DFT results

When CaNiCoO(PO4)2 (space group Pm) is calculated with r2SCAN+U, the saturation magnetization is 0.036 T.
When K3Pu(BO3)2 (space group C2/m) is calculated with DFT (r2SCAN), the saturation magnetization is 0.32 T.
When Tl3Pb2NpTe6 (space group C2/m) is calculated with r2SCAN+rVV10, the saturation magnetization is 0.085 T.
When CrNi6Ga (space group P4/mmm) is calculated with DFT (r2SCAN), the saturation magnetization is 0.18 T and the spin polarisation P(EF) is 79 %.
We ran r2SCAN+rVV10 on BaPtBi (space group P63/mmc) and found that its saturation magnetization is 0.032 T and its spin polarisation P(EF) is -48 %.
We ran r2SCAN+U on LiFeAlF6 (space group P42nm) and found that its saturation magnetization is 0.49 T.
When V2MnNiIr2Al2 (space group P-4m2) is calculated with DFT (r2SCAN), the saturation magnetization is 0.019 T and the spin polarisation P(EF) is 12 %.
When Pd2Au (space group C2/c) is calculated with DFT (r2SCAN), the saturation magnetization is 0.079 T and the spin polarisation P(EF) is -55 %.
When C14H18Cl2CrN2 (space group P-1) is calculated with r2SCAN+rVV10, the saturation magnetization is 0.13 T.
We ran DFT (r2SCAN) on CaLa2Ga2 (space group P4/mbm) and found that its saturation magnetization is 0.084 T and its spin polarisation P(EF) is -9 %.
We ran DFT (r2SCAN) on SrPaF6 (space group Fm-3m) and found that its saturation magnetization is 0.059 T.
We ran DFT (r2SCAN) on Zr2MnCu (space group P4/mmm) and found that its saturation magnetization is 0.32 T and its spin polarisation P(EF) is -19 %.
When Y3Ga (space group I-4) is calculated with DFT (r2SCAN), the saturation magnetization is 0.21 T and the spin polarisation P(EF) is 37 %.
When Co2CrV3(PO4)6 (space group P1) is calculated with r2SCAN+U, the saturation magnetization is 0.35 T.
We ran r2SCAN+U on K2CuCoF6 (space group P4/mmm) and found that its saturation magnetization is 0.18 T and its spin polarisation P(EF) is 100 %.
When Mn2Pt9Sn (space group P4/mmm) is calculated with DFT (r2SCAN), the saturation magnetization is 0.60 T and the spin polarisation P(EF) is 18 %.